Compound; Symmetry; System; Method; Remark; Result
YbCN2; Pnma, #62; -; DFT-r2SCAN; -; "electrons per atom (filled shells, Yb 5d) 1.0; band centre from the valence band top (filled shells, Yb 5d) -7.26 eV; electrons per atom (filled shells, Yb 4f) 13.8; band centre from the valence band top (filled shells, Yb 4f) -0.20 eV; electrons per atom (filled shells, C 2p) 1.9; band centre from the valence band top (filled shells, C 2p) -8.37 eV"
IrPt2; I4/mmm; -; DFT-r2SCAN; -; "interband ε2 (0.5 eV) 150; interband ε2 (0.75 eV) 92; interband ε2 (1 eV) 60; interband ε2 (1.25 eV) 46; interband ε2 (1.5 eV) 35; interband ε2 (2 eV) 25"
Ca2NI; P63/mmc; at 0.5 GPa; DFT-r2SCAN; -; change in volume -0.888 %
ordered Mg0.2Hg0.4Zn0.4Se; I-4m2, #119; -; DFT-PBEsol; -; "lowest optical phonon at the zone centre (negative if imaginary) 22.97 cm⁻¹; mean lattice thermal conductivity at 300 K 1.667 W/(m K); lattice thermal conductivity across the c axis at 300 K 2.003 W/(m K); mean lattice thermal conductivity at 300 K with a single isotope of each element 1.692 W/(m K)"
SrCa4Mg2; Cmmm; -; DFT-r2SCAN; -; "shear modulus 7.6 GPa; Young's modulus 20.1 GPa; Poisson ratio 0.32; density 1.79 g/cm³; hydrostatic bulk modulus 18.3 GPa; universal anisotropy index 1.1"
BaMg2P2; P-3m1; interstitial Mg; DFT-HSE06; further charges may be stable; "transition level above valence band (+2/+1) 1.68 eV; transition level below conduction band (+2/+1) 0.11 eV; transition level above valence band (+1/0) 1.76 eV; transition level below conduction band (+1/0) 0.03 eV"
Ca(H2SO4)2(HSO4)2; P-1; -; r²SCAN+rVV10; -; "mean on site force constant (Ca) 146 N/m; mean on site force constant (H) 206 N/m; mean on site force constant (S) 1296 N/m; mean on site force constant (O) 431 N/m"
Ti4TaZn3; P4/mmm; -; DFT-r2SCAN; -; "states at Fermi level with spin-orbit coupling 0.59 per eV per atom; cohesive energy with spin-orbit coupling 3.98 eV/atom"
HgNa2SI2; Cmcm, #63; -; r²SCAN+rVV10; -; "mean Bader charge (Na) 0.87 e; mean Bader charge (Hg) 0.50 e; mean Bader charge (S) -0.62 e; mean Bader charge (I) -0.81 e"
HfO2; Pca21, #29; Ta at the Hf position (Ta(Hf)); PBE0; some electrons of Ta_Hf(-3) may be the host's own; transition level above valence band (-1/-3) 5.73 eV
Pd2MgY; P4/mmm, #123; -; DFT-r2SCAN; -; "reflectance (450 nm) 44 %; reflectance (550 nm) 53 %; reflectance (633 nm) 61 %; reflectance (650 nm) 62 %"
YCe2Cs3Se6; C2/m, #12; -; r²SCAN+rVV10; -; "electrons per atom (filled shells, Cs 5p) 6.0; band centre from the valence band top (filled shells, Cs 5p) -9.48 eV; electrons per atom (filled shells, Ce 5d) 1.7; electrons per atom (filled shells, Ce 4f) 1.2; band centre from the valence band top (filled shells, Ce 4f) -0.20 eV; electrons per atom (filled shells, Y 4d) 1.7"